* Mg2SnCl6 (space group P-31m): r2SCAN+rVV10 conventional cell volume (Z = 1) 224.5 Å³
* NbSnS4 (space group #10): r2SCAN+D3(BJ) unit cell volume 130.9 Å³, number of atoms in the cell 6, volume per atom 21.81 Å³
* Sb2Te3 (space group #167): DFT-PBEsol unit-cell volume (hexagonal axes, Z = 6) 1048 Å³, volume per atom 34.92 Å³
* 3R-LaCuO2: r2SCAN+rVV10 volume of the conventional unit cell (hexagonal axes, Z = 3) 215.0 Å³, volume per atom 17.92 Å³
* Zn2RuCl8 (space group #2): r2SCAN+rVV10 unit cell volume (Z = 1) 249.5 Å³, volume per atom 22.68 Å³
* wurtzite-derived Zn2PN3: DFT-HSE06 unit cell volume 251.3 Å³, number of atoms in the cell 24, volume per atom 10.47 Å³
* TaTc2P (space group Fm-3m): DFT-PBE cell volume (16 atoms) 230.9 Å³, volume per atom 14.43 Å³
* In2Ga2As3Sb (space group Amm2): DFT-r2SCAN volume of the conventional unit cell (16 atoms) 434.0 Å³
* SrAg2SiSSe3 (space group P1): r2SCAN+SOC volume of the conventional unit cell (Z = 1) 195.0 Å³, volume per atom 24.38 Å³
* ThCr2Si2-type KNi2Se2 (space group I4/mmm): DFT-r2SCAN cell volume V 201.7 Å³, number of atoms in the cell 10, volume per atom 20.17 Å³
* Sc3Pt2 (space group #164): DFT-HSE06 volume of the unit cell 101.6 Å³, number of atoms in the cell 5, volume per atom 20.31 Å³
* Nb8Ni2SiSb (space group #89): DFT-PBEsol cell volume 197.2 Å³, number of formula units Z 1
* YAc3 (space group #221): DFT-PBE volume of the conventional unit cell 166.8 Å³, number of formula units Z 1
* AgLiSn2Br6 (space group #146): DFT-PBEsol conventional cell volume (hexagonal axes, 30 atoms) 880.7 Å³, volume per atom 29.36 Å³
* NaCrTe2 (space group #227): DFT-PBE volume of the unit cell (64 atoms) 1674 Å³
* SnSi3 (space group C2/m): DFT-r2SCAN cell volume V (16 atoms) 372.5 Å³
* MoN (space group #194): DFT-r2SCAN unit cell volume (Z = 4) 79.89 Å³
* TiO2-II (space group Pbcn): DFT-r2SCAN volume of the unit cell 123.2 Å³, number of formula units Z 4, volume per atom 10.26 Å³
* Ta3As (space group #223): DFT-PBEsol cell volume (8 atoms) 132.7 Å³
* ordered SiSe0.5S1.5 (space group #4): DFT (LDA) unit cell volume (12 atoms) 269.5 Å³
* Ba2Rh4CdGa (space group #164): r2SCAN+rVV10 unit-cell volume (8 atoms) 194.8 Å³
* TaNi5 (space group #65): HSE12s cell volume 136.4 Å³, number of atoms in the cell 12
* BaOsGeO6 (space group P-31m): DFT-PBEsol unit cell volume 265.3 Å³, number of atoms in the cell 18
* Au4Ge4BiSb3 (space group P3m1): DFT-HSE06 unit cell volume (12 atoms) 266.9 Å³
* TaTi5C4Si2 (space group #164): DFT (LDA) unit-cell volume 140.2 Å³, number of formula units Z 1
* Cs2CuF4 (space group #139): DFT-PBEsol conventional cell volume 258.4 Å³, number of atoms in the cell 14, volume per atom 18.45 Å³
* NiPt3Zn4 (space group #139): DFT-r2SCAN unit cell volume (16 atoms) 217.4 Å³, volume per atom 13.59 Å³
* Cs2ZnGe3Se8 (space group #19): DFT-PBEsol volume of the conventional unit cell (Z = 4) 1671 Å³
* Ti3Mn2Pd (space group #123): SevenNet-0 (machine-learned potential) cell volume V (Z = 1) 83.80 Å³
* C10H7ClN4 (space group #2): r2SCAN+rVV10 volume of the unit cell (Z = 2) 442.6 Å³
* CaBaTi2O6 (space group Amm2): DFT-r2SCAN cell volume 252.4 Å³, number of formula units Z 2
* Sb3AlPAs3 (space group Pm): DFT-PBEsol cell volume (Z = 1) 184.0 Å³